GGA-PBEsol predicts that double perovskite LiLa₂RuO₆ has a unit-cell volume (Z = 2) of 241.0 Å³ and a volume per atom of 12.05 Å³. HSE06+D3 gives monoclinic C₂H₆Mg in #14 a unit-cell volume (36 atoms) of 298.9 Å³ and a volume per atom of 8.303 Å³. PET-MAD-S 1.6 (machine-learned potential) gives In3Ga3Al2Sb8 in Cm a unit-cell volume of 1002 Å³, a number of formula units Z of 2 and a volume per atom of 31.30 Å³. GGA-PBEsol gives MnFeCo6Si8 in R3 a unit-cell volume (hexagonal axes, 48 atoms) of 512.9 Å³. DFT-LDA gives monoclinic Cs₂MoO₂S₂ in #15 (remark: doubtful: it relaxed to a cell whose proportions differ from the given one's by over 8%) a unit-cell volume of 709.3 Å³, a number of formula units Z of 4 and a volume per atom of 25.33 Å³. r²SCAN predicts that tetragonal Hf₂WSb in #123 has a unit-cell volume of 79.19 Å³, a number of formula units Z of 1 and a volume per atom of 19.80 Å³. DFT-LDA predicts that LaNbO4 in P-4m2 has a unit-cell volume of 73.01 Å³ and a number of atoms in the cell of 6. r²SCAN gives CdI2-type ytterbium diiodide in #164 a unit-cell volume of 125.3 Å³ and a number of atoms in the cell of 3. HSE predicts that tetragonal KHg₂GaSe₄ in #82 has a unit-cell volume of 488.9 Å³, a number of formula units Z of 2 and a volume per atom of 30.56 Å³. GGA-PBEsol gives orthorhombic cadmium dichloride in #58 a unit-cell volume (6 atoms) of 146.0 Å³. vdW-DF2 gives orthorhombic ScGaAl₂N₄ in #25 a unit-cell volume of 98.74 Å³ and a number of formula units Z of 1. r²SCAN predicts that monoclinic RbK₄F₅ in #12 has a unit-cell volume (20 atoms) of 390.1 Å³. rev-vdW-DF2 predicts that trigonal VSeTe in #164 has a unit-cell volume of 136.6 Å³ and a number of atoms in the cell of 6. r²SCAN gives ScIn2AlN4 in Amm2 a unit-cell volume of 222.8 Å³, a number of formula units Z of 2 and a volume per atom of 13.92 Å³. r²SCAN gives cubic Ge₃₂OSe₃₁ in #221 a unit-cell volume of 1400 Å³, a number of formula units Z of 1 and a volume per atom of 21.88 Å³. r²SCAN predicts that Sr6Ru3O14 in P3 has a unit-cell volume of 357.2 Å³, a number of formula units Z of 1 and a volume per atom of 15.53 Å³.